Calculations on cubic CaTiO3 (space group Pm-3m) with DFT-HSE06 yield a net magnetic moment of 0.00 μB per formula unit. With r²SCAN+rVV10, we obtain for SrBi2O4 (space group P4/mmm) a magnetic moment per formula unit of 0.00 μB. Calculations on CdCl2-type MnCl2 with r²SCAN+rVV10 (remark: in its own antiferromagnetic order) yield a total moment μ_tot of 0.00 μB per formula unit. Calculations on V3W3Al2 (space group Pmm2, orthorhombic) with DFT-r2SCAN yield a total magnetic moment of 0.69 μB per formula unit. With DFT-r2SCAN, we obtain for SrAs (space group P-62m) a magnetic moment per formula unit of 0.00 μB. With r²SCAN+rVV10, we obtain for RbNa2Au3Bi2 (space group P-3m1, trigonal) a net moment per formula unit of 0.00 μB. With r²SCAN-L, we obtain for Fe4Al3 (space group I4/mmm) (remark: other calculations of this phase find no net moment) a magnetic moment of 8.72 μB/formula unit. With WC, we obtain for PuZn2 (space group P6/mmm, hexagonal) (remark: another spin order may be lower) a total spin moment per formula unit of 5.39 μB. Calculations on WCoSi (space group Pnma, orthorhombic) with DFT-r2SCAN yield a total moment μ_tot of 0.00 μB per formula unit. With DFT-PBE, we obtain for ScCo2B2 (space group I4/mmm) a magnetic moment of 0.00 μB/formula unit. With r²SCAN+rVV10, we obtain for ClF5 (space group Cmc21, orthorhombic) a net moment per formula unit of 0.00 μB. With r²SCAN+rVV10, we obtain for CoNi3Cu2 (space group P3m1, trigonal) (remark: another spin order may be lower) a magnetic moment per formula unit of 3.84 μB.